Computed values

Formula; Space group; System; Functional; Remark; Relative energy E_rel (reference: R3m structure) [meV per atom]
rhombohedral ZnHOF; #160; space group Cm before optimization; PBEsol; -; 0.00
monoclinic AlSe (aluminum monoselenide); #12; -; r2SCAN-L; doubtful: it includes the strain energy of another functional's geometry; 52.01